With hybrid DFT (HSE06), we obtain for PdMnLa4N4 (Cmmm) (remark: another spin order may be lower) a net magnetic moment per formula unit of 3.79 μB. With DFT (r2SCAN), we obtain for hexagonal lanthanum oxide a net magnetic moment of 0.00 μB/formula unit. Calculations on Co(AsF3)2(AsF6)2 (P21/c) with r2SCAN+U+rVV10 yield a net magnetic moment of 3.00 μB per formula unit. With DFT (r2SCAN), we obtain for La2YMn4Sn4 (Immm) (remark: not the ground state) a total magnetic moment of 15.92 μB per formula unit. Calculations on TiRaF6 (F-43m) with DFT (PBEsol) yield a total magnetic moment of 0.00 μB/formula unit. Calculations on TaFeSi (P-62m) with DFT (r2SCAN) yield a magnetic moment of 0.00 μB per formula unit. Calculations on PbW12V (I4/mmm) with DFT (r2SCAN) yield a net moment of 0.00 μB/formula unit. With hybrid DFT (HSE06), we obtain for Zn2I2BrCl (Cmc21) a magnetic moment of 0.00 μB/formula unit. With r2SCAN+D3(BJ), we obtain for VCdI4 (C2/m) (remark: other calculations of this phase find no net moment) a total magnetic moment per formula unit of 3.0 μB. Calculations on ZnCdCu4Ge2O8 (P1) with DFT (r2SCAN) yield a total spin moment per formula unit of 0.00 μB. With r2SCAN-L, we obtain for V5N6 (P63/mcm) a magnetic moment of 0.89 μB/formula unit. With r2SCAN+rVV10, we obtain for Ga2CrO4 (P-3m1) (remark: another spin order may be lower) a magnetic moment of 3.51 μB/formula unit. With DFT (PBEsol), we obtain for W2Co2Ni3 (Cmmm) (remark: another spin order may be lower) a net moment per formula unit of 3.52 μB. Calculations on CdBi2Se (P63/mmc) with r2SCAN+rVV10 yield a total magnetic moment of 0.00 μB/formula unit. With r2SCAN+rVV10, we obtain for ZrHf2N2 (R-3m) a total magnetic moment of 0.00 μB per formula unit. Calculations on PuLa2Cs3S6 (C2/m) with r2SCAN+rVV10 yield a net magnetic moment of 5.00 μB/formula unit.